DFT results

PBEsol+DMFT at 600 K with a fixed double counting predicts that Co2Ga (#63) (double counting: fixed, bands: pbesol, kelvin: 600) has a DMFT magnetic-ion character of the band-edge states (lesser of the two edge values, 0 if there is no gap or a broad band defines it) of 0.00 % and a DMFT lasting moment m averaged over the Co sites of 0.72 Bohr magnetons.
r²SCAN+DMFT at 600 K with a fixed double counting gives CrLu3Pr3SbTe (#189) (remark: 4f levels left out) a DMFT magnetic-ion character of the band-edge states (lesser of the two edge values, 0 if there is no gap or a broad band defines it) of 0.00 %.
PBEsol+DMFT at 600 K predicts that CsCrF4 (P-62m) has a DMFT magnetic-ion character of the band-edge states (lesser of the two edge values, 0 if there is no gap or a broad band defines it) of 90 %.
PBEsol+DMFT at 600 K with a fixed double counting predicts that CaCoC (P42/mmc) (double counting: fixed, bands: pbesol, kelvin: 600) has a DMFT magnetic-ion character of the band-edge states (lesser of the two edge values, 0 if there is no gap or a broad band defines it) of 0.00 %.
PBEsol+DMFT at 600 K with a fixed double counting predicts that MnORuZr4 (#216) (double counting: fixed, bands: pbesol, kelvin: 600) has a DMFT magnetic-ion character of the band-edge states (lesser of the two edge values, 0 if there is no gap or a broad band defines it) of 0.00 %.
r²SCAN+DMFT at 600 K with J = 0.9 eV and a fixed double counting predicts that Co3Ga2Mn3 (#160) (j: 0.9, double counting: fixed, bands: r2scan, kelvin: 600) has a DMFT magnetic-ion character of the band-edge states (lesser of the two edge values, 0 if there is no gap or a broad band defines it) of 0.00 %.
PBEsol+DMFT at 600 K gives O24Sr7Tc8 (#115) (double counting: following, bands: pbesol, kelvin: 600) a DMFT magnetic-ion character of the band-edge states (lesser of the two edge values, 0 if there is no gap or a broad band defines it) of 0.00 %.
PBEsol+DMFT at 600 K with a fixed double counting predicts that TiAg2 (P-3m1) has a DMFT magnetic-ion character of the band-edge states (lesser of the two edge values, 0 if there is no gap or a broad band defines it) of 0.00 %.
PBEsol+DMFT at 600 K gives Mg2Mn3O7 (#2) a DMFT magnetic-ion character of the band-edge states (lesser of the two edge values, 0 if there is no gap or a broad band defines it) of 50 % and a DMFT lasting moment m averaged over the Mn sites of 3.57 Bohr magnetons.
r²SCAN+DMFT at 600 K with a fixed double counting predicts that MnFeB2 (Amm2) has a DMFT magnetic-ion character of the band-edge states (lesser of the two edge values, 0 if there is no gap or a broad band defines it) of 0.00 %.
PBEsol+DMFT at 600 K with a fixed double counting gives Ga4Mn5Zn (#123) a DMFT magnetic-ion character of the band-edge states (lesser of the two edge values, 0 if there is no gap or a broad band defines it) of 0.00 %.
PBEsol+DMFT at 600 K with a fixed double counting gives FeNiAl2 (P4/mmm) (double counting: fixed, kelvin: 600) a DMFT magnetic-ion character of the band-edge states (lesser of the two edge values, 0 if there is no gap or a broad band defines it) of 0.00 %.
r²SCAN+DMFT at 600 K gives BiO3Rh (#227) (double counting: following, bands: r2scan, kelvin: 600) a DMFT magnetic-ion character of the band-edge states (lesser of the two edge values, 0 if there is no gap or a broad band defines it) of 0.00 %.
PBEsol+DMFT at 600 K with a fixed double counting predicts that Cr6Co3NiSi2C2 (R-3m) (double counting: fixed, bands: pbesol, kelvin: 600) has a DMFT magnetic-ion character of the band-edge states (lesser of the two edge values, 0 if there is no gap or a broad band defines it) of 0.00 %.
PBEsol+DMFT at 600 K with a fixed double counting predicts that WFe14Al (P4/mmm) has a DMFT magnetic-ion character of the band-edge states (lesser of the two edge values, 0 if there is no gap or a broad band defines it) of 0.00 % and a DMFT lasting moment m averaged over the Fe sites of 1.66 Bohr magnetons.